Ba2InAl4Ge3 (space group P-4m2); r2SCAN meta-GGA; bulk modulus 53 GPa
Cd₃Zn₂S₃Se₂ (space group R3m, no. 160); DFT-LDA; formation energy -0.62 eV per atom
forsterite (Mg2SiO4) (space group Pnma), at 300 K; r2SCAN meta-GGA; median speed (heat carriers along the worst direction) 3.6 km/s; median lifetime (heat carriers along the worst direction) 7.7 ps
Al₃Rh₂FeTi₃ (space group P-62m, no. 189); r2SCAN meta-GGA; mean Bader basin volume (Ti) 10.4 Å³; mean Bader basin volume (Fe) 19.3 Å³; mean Bader basin volume (Rh) 25.0 Å³; mean Bader basin volume (Al) 10.1 Å³
CrBe₂TlF₈ (space group R-3, no. 148); r2SCAN+U; calculated band gap 3.94 eV
ScP (space group P6₃/mmc, no. 194); r2SCAN meta-GGA; magnetic moment 0.00 μB per atom
ZnC₄N₂F₁₈As₂ (space group P2₁/c, no. 14); r2SCAN+rVV10; electron effective mass 2.10 electron masses
Rh₄Hf₃Y (space group R-3m, no. 166); r2SCAN meta-GGA; colour CIELAB (L*) 76; colour CIELAB (a*) 0.00; colour CIELAB (b*) 10; colour CIELAB (C*) 10
Mn4Fe2Sb3 (space group P-4m2); r2SCAN meta-GGA; states at the Fermi level per eV per atom of its element (Mn 3d) 0.23; states at the Fermi level per eV per atom of its element (Fe 3d) 0.41; states at the Fermi level per eV per atom of its element (Sb 5s) 0.005; states at the Fermi level per eV per atom of its element (Sb 5p) 0.14
La3CSb (space group Pm-3m); r2SCAN+rVV10; colour CIELAB (L*) 59; colour CIELAB (a*) -1; colour CIELAB (b*) -9; colour CIELAB (C*) 9
Co2AsTe2, sheet, two layers, parallel, Te over Te; r2SCAN+rVV10; density of states within about 0.2 eV of the Fermi level 0.442 states/eV per atom; binding energy of the two layers 0.248 J/m²
SrGaTeO5 (space group C2/c); r2SCAN meta-GGA (remark: has imaginary modes); most imaginary phonon frequency -621 cm-1
Fe₂Gd₂O₃Se₂ (space group I4/mmm, no. 139); r2SCAN meta-GGA; density of states within about 0.2 eV of the Fermi level 0.233 states/eV per atom; spin polarisation near the Fermi level -99.86 %; largest spin moment on one atom 6.866 μB
BaSb₂O₄ (space group C2/m, no. 12), neutral oxygen vacancy, Wyckoff 4i, x = 0.4, y = 0, z = 0.29, oxygen-rich growth; r2SCAN+rVV10; unrelaxed formation energy 4.39 eV; change of net moment 0.0 μB
Ge₀.₉₂₉Zr₀.₀₇₁O₂ (space group P4₂/mnm, no. 136), randomly mixed alloy; HSE06 hybrid DFT; calculated band gap 3.75 eV
Zn₀.₃₁₂₅Cd₀.₆₈₇₅Se–Hg₀.₄₃₇₅Zn₀.₅Mg₀.₀₆₂₅Se₀.₈₁₂₅Te₀.₁₈₇₅ heterointerface, strained to InP (001); HSE06+SOC; electron barrier from the first layer into the second -0.285 eV; hole barrier from the first layer into the second -0.391 eV; calculated first layer's gap 1.56 eV; calculated second layer's gap 0.881 eV